Calculated properties

compound  space group  case  theory  work function Φ [eV]
L10 PdZn(001)  -  a half layer of Zn termination above Pd  DFT-r2SCAN  4.09
BiPdTe  P213  (110) surface, ending in Bi over BiPd2Te  r²SCAN+rVV10  4.34
La6Bi5Te  C2/m  (131) surface, ending in La6Bi5Te over La6Bi5Te  r²SCAN+rVV10  3.40
Hf2FeIn  P4/mmm  (110) surface, 6.4 Å film  DFT-HSE06  4.21
NbS3-HP  P21/m  (101) surface, ending in S over half a plane of S and NbS  r²SCAN+rVV10  5.75